Calculated properties

According to r2SCAN+U+rVV10, NiLiCs2I6 in P-3m1 has a field gradient Vzz (Cs) of 3.68 ×10²¹ V/m², a field gradient's asymmetry (Cs) of 0.00, a quadrupole coupling size (Cs) of 0.305 MHz, a highest NQR line (Cs) of 0.065 MHz, a field gradient Vzz (Li) of 0.01 ×10²¹ V/m² and a field gradient Vzz (Ni) of 0.07 ×10²¹ V/m².
At the r²SCAN level, ThCaSi2O7 in C2 shows an electron effective mass of 0.65 electron masses.
According to r²SCAN, TcNa2F7 in C2/c has an electron density of states mass of 37 m_e, an effective density of conduction states at 300 K of 5.7e+21 per cm³, a distance to the next conduction band of its spin of 0.01 eV, a hole mass of 27 m_e, a hole density of states mass of 20 m_e and an effective density of valence states at 300 K of 2.2e+21 per cm³.
According to r²SCAN, Y4AsP3 in Cmmm has an interband ε2 (3 eV) of 8.9 and an interband ε2 (5 eV) of 8.7.
At the r²SCAN level, Pt3CoV in C2/c shows a plasma frequency of 2.44 eV, a rms Fermi velocity of 2.07 ×10⁵ m/s, a resistivity times mean free path of 20.0 ×10⁻¹⁶ Ω m², a lowest plasma frequency of 1.66 eV, a highest plasma frequency of 3.44 eV and a resistivity times mean free path along best axis of 11.8 ×10⁻¹⁶ Ω m².
According to PBEsol, GaSb2Se in C2/m (started as P-1) has a density of 5.653 g/cm³, a mean distance to the nearest neighbour of 2.626 Å, a lattice constant a of 14.35 Å, a lattice constant b of 4.057 Å, a lattice constant c of 9.934 Å and a β of the conventional cell of 127.2 °.
At the r2SCAN+rVV10 shifted to the HSE06 gap level, MnONH in R3m shows a refractive index at 589 nm (across c) of 2.74 and a refractive index at 589 nm (along c) of 2.32.
According to r²SCAN, hexagonal ZrO has a mean phonon frequency (Zr) of 222 cm-1 and a mean phonon frequency (O) of 441 cm-1.
According to HSE06, PuLi2Br6 in P-31m has a computed least direct gap of 2.22 eV.
According to PET-OMat-S (machine-learned potential), InHfTe2 in R-3m has a bulk modulus of 24 GPa.
At the Boltzmann equation in PET-MAD, on a structure that the potential relaxed and DFT didn't level, La2Si2O7 in P2_1/c (temperature: 300) shows a share of the lattice thermal conductivity that is tunnelling between modes at 300 K by the Boltzmann equation in a learned potential of 40.89 %, a share of the heat-carrying phonons' scattering that is by four-phonon collisions at 300 K by the Boltzmann equation in a learned potential of 12.4 %, a free path beyond which half of the heat is carried at 300 K by the Boltzmann equation in a learned potential of 5.4 nm, a lattice thermal conductivity along a at 300 K by the Boltzmann equation in a learned potential of 0.94 W/(m K), a lattice thermal conductivity along b at 300 K by the Boltzmann equation in a learned potential of 1.06 W/(m K) and a lattice thermal conductivity along c at 300 K by the Boltzmann equation in a learned potential of 1.29 W/(m K).
According to MS2, B20 FeSi has a volume of 10.6 Å³ per atom.
At the r2SCAN+rVV10 level, a-In0.6Zn0.27Ga0.13Ox (remark: a learned potential made the glass) shows a harmonic heat capacity (500 K) of 0.458 J/(g K) and a harmonic heat capacity (600 K) of 0.470 J/(g K).
At the r²SCAN level, La2C3 in I-43d shows a magnetic moment of 0.00 μB per atom.
According to r2SCAN+SOC, the (001) surface of Ti3MoRh in Cmcm (8.8 Å film) has a density of states within about 0.2 eV of the Fermi level of 0.851 states/eV per atom.
According to r2SCAN+rVV10 shifted to the HSE06 gap, PdSrBr4 in I-4m2 has a computed onset above band gap of 0.62 eV, an onset of direct absorption at 10 per μm of 3.64 eV, a direct absorption at 589 nm of 0.00 per μm and an efficiency of an ideal solar cell 0.5 μm thick by direct absorption of 5.8 %.
At the r2SCAN+U level, MnBa2Si2O7 in P4_2/mnm shows an energy above hull of 7 meV/atom and a density of 4.40 g/cm³.
According to r2SCAN+rVV10, CdAg2GeTe2Se2 in Fmm2 has an electrons per atom (filled shells, Ag 4d) of 9.8, a band centre from the Fermi level (filled shells, Ag 4d) of -3.99 eV, an electrons per atom (filled shells, Cd 4d) of 10, a band centre from the Fermi level (filled shells, Cd 4d) of -9.00 eV, an electrons per atom (filled shells, Ge 4s) of 1.4 and a band centre from the Fermi level (filled shells, Ge 4s) of -9.97 eV.
According to r2SCAN+rVV10, Cd3Li2Br8 in C2/m has a mean Bader charge (Li) of 0.90 e, a mean Bader charge (Cd) of 1.09 e and a mean Bader charge (Br) of -0.64 e.
At the r²SCAN level, UBaON2 in P4/mmm shows an energy above hull of 0.0 meV/atom, a cohesive energy of 6.11 eV/atom, a density of 8.61 g/cm³ and a formation energy with spin-orbit coupling of -2.158 eV/atom.
At the Boltzmann equation in PET-MAD, on a structure that the potential relaxed and DFT didn't level, RaPo in Fm-3m (temperature: 300) shows a mean lattice thermal conductivity at 300 K by the Boltzmann equation in a learned potential of 4.20 W/(m K), a lattice thermal conductivity in its best direction at 300 K by the Boltzmann equation in a learned potential of 4.20 W/(m K), a lattice thermal conductivity in its worst direction at 300 K by the Boltzmann equation in a learned potential of 4.20 W/(m K), a ratio of the best direction's lattice thermal conductivity to the worst's at 300 K by the Boltzmann equation in a learned potential of 1.00, a mean lattice thermal conductivity with one isotope of each element at 300 K by the Boltzmann equation in a learned potential of 4.20 W/(m K) and a mean width of the phonons, as a share of their frequency, at 300 K by the Boltzmann equation in a learned potential of 1.30 %.
At the r²SCAN level, Mg4SO3 in Amm2 shows a mean electronic relative permittivity of 3.180 and a long-wavelength refractive index (mean over directions) of 1.783.
At the r²SCAN level, stannite-type SnMnCu2S4 (at T = 300 K) shows a lattice thermal conductivity of 6.7 W/(m K), an isotopically pure lattice thermal conductivity of 6.7 W/(m K), a lattice thermal conductivity in 100 nm grains of 3.1 W/(m K), a lattice thermal diffusivity of 3.6 mm²/s, an isochoric heat capacity of 1.87 MJ/(m³ K) and a heat capacity weighted anharmonic linewidth percent of frequency of 2.2.
According to r2SCAN+rVV10, MgCd7Te8 in F-43m (remark: without LO-TO splitting) has a highest zone-center phonon of 251 cm⁻¹.
According to HSE06, the (10-10) face of Ge3Te2Se in P3m1 (top layer GeTe, then GeTe, from the bulk band edges) has a surface ionization energy of 4.71 eV.
At the r2SCAN+rVV10 level, SnSb4Se7 in P-3m1 shows a mean phonon frequency (Sn) of 82 cm-1, a mean phonon frequency (Sb) of 89 cm-1 and a mean phonon frequency (Se) of 114 cm-1.
According to PET-MAD-S 1.6 (machine-learned potential), La2CF2 in P-3m1 has a shear modulus (Hill average) of 43.64 GPa, a Young's modulus (Hill average) of 113.2 GPa, an elastic constant C11 of 147.4 GPa, an elastic constant C12 of 77.39 GPa, an elastic constant C13 of 58.15 GPa and an elastic constant C33 of 157.7 GPa.
At the r²SCAN level, Ru3Sc3SiP2 in P-62m shows a quadrupole coupling size (Ru) of 36.3 MHz, a highest NQR line (Ru) of 10.8 MHz, a field gradient Vzz (Si) of -1.46 ×10²¹ V/m², a field gradient's asymmetry (Si) of 0.00, a field gradient Vzz (P) of -3.91 ×10²¹ V/m² and a field gradient's asymmetry (P) of 0.00.
According to r²SCAN, In2ScY in P4/mmm has a states at the Fermi level per eV per atom of its element (Y 4d) of 0.71, a states at the Fermi level per eV per atom of its element (Sc 3d) of 1.03, a states at the Fermi level per eV per atom of its element (In 5s) of 0.032 and a states at the Fermi level per eV per atom of its element (In 5p) of 0.24.
According to r²SCAN, NbAlO4 in I4_1md (at T = 300 K) has a median speed (heat carriers) of 4.4 km/s.
According to r2SCAN+U+rVV10, (NH4)2Mn3(P2O7)2·2H2O in P21/c has an energy above hull of 0.0 meV/atom and a density of 2.71 g/cm³.
According to r2SCAN+U+rVV10, the (100) face of V2MnO5 in Cmcm has a surface energy of 1.07 J/m².